crystal, theory, remark, result
Zn(0001) bonded to Pd2Si(0001) (Fe2P type), r²SCAN+rVV10, this method failed its lab check, work of separation 2.02 J/m^2; work of adhesion (lesser of the work of separation and twice the metal surface energy) 1.15 J/m^2; wetting angle 0 °
orthorhombic GeS(100)/tetragonal CdSnP2(110), r²SCAN+rVV10, -, work of separation 0.40 J/m^2; d_min (film–substrate) 2.50 Å; dipole potential step across the interface -0.17 eV
hexagonal Nb4AlC3(0001)/orthorhombic BaZnOS(010), r²SCAN+rVV10, this method failed a lab check: work of separation, work of separation 1.59 J/m^2
α-Mg3Sb2(10-11)/trigonal CaMg2Bi2(0001), r²SCAN+rVV10, -, work of separation 0.95 J/m^2; d_min (film–substrate) 2.85 Å; dipole potential step across the interface 0.15 eV
orthorhombic PtO2(110)/cubic BaTe(100), r²SCAN+rVV10, -, work of separation 1.64 J/m^2; d_min (film–substrate) 2.38 Å; dipole potential step across the interface 3.56 eV
tetragonal AgGaSe2(101)/tetragonal TlSe(100), r²SCAN+rVV10, -, work of separation 0.458 J/m^2; d_min (film–substrate) 2.41 Å; dipole potential step across the interface -0.343 eV
cubic PdCu3(110)/tetragonal Ta3B2(110), r²SCAN+rVV10, -, work of separation 4.85 J/m^2; d_min (film–substrate) 2.14 Å; ΔΦ (PdCu3 relative to Ta3B2) 0.54 eV
Pnnm InS(101) on R-3m LiRhO2(0001), r²SCAN+rVV10, -, work of separation 0.972 J/m^2; d_min (film–substrate) 2.21 Å; dipole potential step across the interface 2.60 eV
orthorhombic Bi2GeO5(100)/monoclinic Lu2WO6(100), r²SCAN+rVV10, -, work of separation 1.44 J/m^2; d_min (film–substrate) 2.11 Å; dipole potential step across the interface 0.386 eV
cubic Rb2PbCl6(110)/cubic GaAs(110), r²SCAN+rVV10, -, work of separation 0.860 J/m^2; d_min (film–substrate) 2.24 Å; dipole potential step across the interface 0.818 eV
Pnma ZrGe(010) on Pnma YAlO3(001), r²SCAN+rVV10, this method failed a lab check: work of separation, work of separation 2.01 J/m^2
tetragonal ScVO4(110)/cubic PbS(100), r²SCAN+rVV10, -, work of separation 0.30 J/m^2; d_min (film–substrate) 2.79 Å; dipole potential step across the interface 0.68 eV